LaRhIn (space group #189) was studied in r²SCAN, where its energy above hull equals 14 meV/atom, its cohesive energy equals 4.73 eV/atom, its states at Fermi level equals 0.77 per eV per atom, its unenhanced Sommerfeld coefficient equals 5.43 mJ/(mol K²) and its density equals 8.49 g/cm³.
LiRu2B2 (space group P4/mbm) was studied in r²SCAN, where its energy above hull equals 0.0 meV/atom, its cohesive energy equals 5.67 eV/atom, its states at Fermi level equals 0.41 per eV per atom, its unenhanced Sommerfeld coefficient equals 4.80 mJ/(mol K²) and its density equals 8.01 g/cm³.
Within r²SCAN, YbSe2 (space group P4/nmm) is found to have an energy above hull of 40 meV/atom, a cohesive energy of 3.93 eV/atom, a states at Fermi level of 1.48 per eV per atom, an unenhanced Sommerfeld coefficient of 10.47 mJ/(mol K²), a density of 8.06 g/cm³ and a formation energy with spin-orbit coupling of -1.583 eV/atom.
TaCrB4 (space group #191) was studied in r²SCAN, where its energy above hull equals 7 meV/atom, its cohesive energy equals 6.59 eV/atom, its states at Fermi level equals 0.20 per eV per atom, its unenhanced Sommerfeld coefficient equals 2.82 mJ/(mol K²), its density equals 8.90 g/cm³ and its formation energy with spin-orbit coupling equals -0.555 eV/atom.
DyRu2P2 (space group I4/mmm) was studied in r²SCAN, where its energy above hull equals 0.0 meV/atom, its states at Fermi level equals 0.37 per eV per atom, its unenhanced Sommerfeld coefficient equals 4.30 mJ/(mol K²) and its density equals 9.16 g/cm³.
Sc3Mg2Cu (space group #123) was studied in r²SCAN, where its energy above hull equals 14 meV/atom, its cohesive energy equals 3.34 eV/atom, its states at Fermi level equals 0.64 per eV per atom, its unenhanced Sommerfeld coefficient equals 9.06 mJ/(mol K²) and its density equals 3.20 g/cm³.
Within r²SCAN, Y2MgSn2 (space group Immm) is found to have an energy above hull of 82 meV/atom, a cohesive energy of 3.96 eV/atom, a states at Fermi level of 0.52 per eV per atom, an unenhanced Sommerfeld coefficient of 6.15 mJ/(mol K²), a density of 5.49 g/cm³ and a formation energy with spin-orbit coupling of -0.668 eV/atom.
CaPd3Ge2 (space group #12) was studied in r²SCAN, where its energy above hull equals 8 meV/atom, its cohesive energy equals 4.40 eV/atom, its states at Fermi level equals 0.42 per eV per atom, its unenhanced Sommerfeld coefficient equals 5.88 mJ/(mol K²) and its density equals 7.87 g/cm³.
MgCoSi3 (space group #65) was studied in r²SCAN, where its energy above hull equals 138 meV/atom, its cohesive energy equals 4.25 eV/atom, its states at Fermi level equals 0.38 per eV per atom, its unenhanced Sommerfeld coefficient equals 4.40 mJ/(mol K²) and its density equals 3.68 g/cm³.
Within r²SCAN, Y3Ni3Cu (space group #63) is found to have an energy above hull of 2 meV/atom, a cohesive energy of 4.66 eV/atom, a states at Fermi level of 0.62 per eV per atom, an unenhanced Sommerfeld coefficient of 10.15 mJ/(mol K²) and a density of 6.52 g/cm³.
Within r²SCAN, Ti5NbC3 (space group #12) is found to have an energy above hull of 42 meV/atom, a cohesive energy of 6.57 eV/atom, a states at Fermi level of 0.56 per eV per atom, an unenhanced Sommerfeld coefficient of 11.88 mJ/(mol K²) and a density of 5.10 g/cm³.
La2Ni4CuSb3 (space group #115) was studied in r²SCAN, where its energy above hull equals 17 meV/atom, its cohesive energy equals 4.46 eV/atom, its states at Fermi level equals 0.46 per eV per atom, its unenhanced Sommerfeld coefficient equals 10.8 mJ/(mol K²), its density equals 8.17 g/cm³ and its formation energy with spin-orbit coupling equals -0.659 eV/atom.
Within r²SCAN, La2CoZn16 (space group #160) is found to have an energy above hull of 32 meV/atom, a cohesive energy of 2.16 eV/atom, a states at Fermi level of 0.35 per eV per atom, an unenhanced Sommerfeld coefficient of 15.8 mJ/(mol K²) and a density of 7.48 g/cm³.
Within r²SCAN, Pt2HfGe (space group #63) is found to have an energy above hull of 100 meV/atom, a cohesive energy of 6.30 eV/atom, a states at Fermi level of 0.42 per eV per atom, an unenhanced Sommerfeld coefficient of 3.92 mJ/(mol K²), a density of 15.99 g/cm³ and a formation energy with spin-orbit coupling of -0.874 eV/atom.
Cr3Si-type V3As was studied in r²SCAN, where its energy above hull equals 0.0 meV/atom, its cohesive energy equals 4.75 eV/atom, its states at Fermi level equals 0.40 per eV per atom, its unenhanced Sommerfeld coefficient equals 3.80 mJ/(mol K²) and its density equals 7.26 g/cm³.
Within r²SCAN, Na3Mn3CrS8 (space group #166) is found to have an energy above hull of 26 meV/atom, a cohesive energy of 3.75 eV/atom, a states at Fermi level of 0.31 per eV per atom, an unenhanced Sommerfeld coefficient of 10.8 mJ/(mol K²) and a density of 3.15 g/cm³.
La2Ir4CuSn3 (space group P-4m2) was studied in r²SCAN, where its energy above hull equals 61 meV/atom, its cohesive energy equals 5.57 eV/atom, its states at Fermi level equals 0.51 per eV per atom, its unenhanced Sommerfeld coefficient equals 12.1 mJ/(mol K²), its density equals 11.6 g/cm³ and its formation energy with spin-orbit coupling equals -0.551 eV/atom.
PaPdSi (space group P3m1) was studied in r²SCAN, where its energy above hull equals 0.0 meV/atom, its cohesive energy equals 5.79 eV/atom, its states at Fermi level equals 0.94 per eV per atom, its unenhanced Sommerfeld coefficient equals 6.63 mJ/(mol K²), its density equals 10.42 g/cm³ and its formation energy with spin-orbit coupling equals -0.774 eV/atom.
YZrFe2Ge2C (space group #8) was studied in r²SCAN, where its energy above hull equals 84 meV/atom, its cohesive energy equals 5.47 eV/atom, its states at Fermi level equals 0.33 per eV per atom, its unenhanced Sommerfeld coefficient equals 5.53 mJ/(mol K²) and its density equals 6.82 g/cm³.
Y2Pt4AlSn3 (space group #115) was studied in r²SCAN, where its energy above hull equals 139 meV/atom, its cohesive energy equals 5.35 eV/atom, its states at Fermi level equals 0.50 per eV per atom, its unenhanced Sommerfeld coefficient equals 11.7 mJ/(mol K²), its density equals 10.68 g/cm³ and its formation energy with spin-orbit coupling equals -0.893 eV/atom.
EuAu2Ge2 (space group #139) was studied in r²SCAN, where its energy above hull equals 0.0 meV/atom, its cohesive energy equals 3.90 eV/atom, its states at Fermi level equals 0.44 per eV per atom, its unenhanced Sommerfeld coefficient equals 5.20 mJ/(mol K²), its density equals 11.02 g/cm³ and its formation energy with spin-orbit coupling equals -0.549 eV/atom.
La4AgAuN (space group #63) was studied in r²SCAN, where its energy above hull equals 67 meV/atom, its cohesive energy equals 4.57 eV/atom, its states at Fermi level equals 0.94 per eV per atom, its unenhanced Sommerfeld coefficient equals 15.47 mJ/(mol K²), its density equals 7.45 g/cm³ and its formation energy with spin-orbit coupling equals -0.757 eV/atom.
Within r²SCAN, Y2Zr3Sn4 (space group #14) is found to have an energy above hull of 0.0 meV/atom, a cohesive energy of 5.03 eV/atom, a states at Fermi level of 0.65 per eV per atom, an unenhanced Sommerfeld coefficient of 13.77 mJ/(mol K²), a density of 6.91 g/cm³ and a formation energy with spin-orbit coupling of -0.768 eV/atom.
Ta9Nb2 (space group #12) was studied in r²SCAN, where its energy above hull equals 9 meV/atom, its cohesive energy equals 7.68 eV/atom, its states at Fermi level equals 1.26 per eV per atom, its unenhanced Sommerfeld coefficient equals 32.6 mJ/(mol K²), its density equals 15.18 g/cm³ and its formation energy with spin-orbit coupling equals 0.000 eV/atom.
PdCuAg14 (space group Amm2) was studied in r²SCAN, where its energy above hull equals 30 meV/atom, its cohesive energy equals 3.00 eV/atom, its states at Fermi level equals 0.30 per eV per atom, its unenhanced Sommerfeld coefficient equals 11.2 mJ/(mol K²) and its density equals 10.38 g/cm³.
Within r²SCAN+rVV10, Nb2NiSe4S2 (space group #12) is found to have an energy above hull of 42 meV/atom, a cohesive energy of 4.77 eV/atom, a states at Fermi level of 0.19 per eV per atom, an unenhanced Sommerfeld coefficient of 4.05 mJ/(mol K²) and a density of 5.48 g/cm³.
cubic double perovskite Ba2MgOsO6 was studied in r²SCAN, where its energy above hull equals 0.0 meV/atom, its cohesive energy equals 5.56 eV/atom, its states at Fermi level equals 0.47 per eV per atom, its unenhanced Sommerfeld coefficient equals 11.2 mJ/(mol K²), its density equals 7.38 g/cm³ and its formation energy with spin-orbit coupling equals -2.464 eV/atom.
CuSbTe (space group #62) was studied in r²SCAN+rVV10, where its energy above hull equals 20 meV/atom, its cohesive energy equals 3.20 eV/atom, its states at Fermi level equals 0.03 per eV per atom, its unenhanced Sommerfeld coefficient equals 0.24 mJ/(mol K²), its density equals 6.20 g/cm³ and its formation energy with spin-orbit coupling equals -0.048 eV/atom.
PbCePdS3 (space group P21/m) was studied in r²SCAN, where its energy above hull equals 89 meV/atom, its cohesive energy equals 4.54 eV/atom, its states at Fermi level equals 0.43 per eV per atom, its unenhanced Sommerfeld coefficient equals 6.12 mJ/(mol K²), its density equals 6.15 g/cm³ and its formation energy with spin-orbit coupling equals -1.204 eV/atom.
Sc6PtGa2 (space group #71) was studied in r²SCAN, where its energy above hull equals 54 meV/atom, its cohesive energy equals 4.60 eV/atom, its states at Fermi level equals 0.59 per eV per atom, its unenhanced Sommerfeld coefficient equals 12.51 mJ/(mol K²), its density equals 5.40 g/cm³ and its formation energy with spin-orbit coupling equals -0.656 eV/atom.
Ba6Au3Sb (space group #11) was studied in r²SCAN, where its energy above hull equals 41 meV/atom, its cohesive energy equals 3.29 eV/atom, its states at Fermi level equals 0.59 per eV per atom, its unenhanced Sommerfeld coefficient equals 13.9 mJ/(mol K²), its density equals 6.01 g/cm³ and its formation energy with spin-orbit coupling equals -0.784 eV/atom.
La4GeAs2 (space group #122) was studied in r²SCAN+rVV10, where its energy above hull equals 14 meV/atom, its cohesive energy equals 5.23 eV/atom, its states at Fermi level equals 1.02 per eV per atom, its unenhanced Sommerfeld coefficient equals 16.87 mJ/(mol K²) and its density equals 6.57 g/cm³.